First-principles data

Cr₈V (space group #139), (110) surface plane, 12.0 Å thick layer / HSE06 (remark: doubtful: it includes the strain energy of another functional's geometry) / surface energy σ: 3.85 J m⁻²
trigonal Te (space group #152), (022̄1) surface plane / r²SCAN+rVV10 / surface energy σ: 0.29 J m⁻²
YHOSe (space group P21/m), (100) surface, 20.6 Å film / LDA (remark: doubtful: it includes the strain energy of another functional's geometry) / surface energy σ: 0.64 J m⁻²
MoZr₂N₂ (space group #139), (112) surface plane / PBEsol / surface energy σ: 2.19 J m⁻²